Computed values

Within MACE-MPA-0 (machine-learned potential), Cu2AlGaO4 in P-31m is found to have a cell volume V of 260.9 Å³ and a number of formula units Z of 3.
Y4Ga5Ge in C2/m was studied in DFT-r2SCAN, where its unit cell volume equals 434.6 Å³ and its number of atoms in the cell equals 20.
Within PET-OMat-S (machine-learned potential), Ba2NiO4 in Fmmm is found to have a unit cell volume (Z = 4) of 434.7 Å³.
BaSrCa2Te8 in P422 was studied in DFT-PBEsol, where its unit cell volume equals 391.6 Å³ and its number of atoms in the cell equals 12.